1. Zn$_{2}$Si$_{2}$AsP$_{3}$ [C2]: G0W0 from r2SCAN, with spin-orbit coupling where it matters, averaged at 300 K, over all directions mean electron mass by G0W0 0.385 mₑ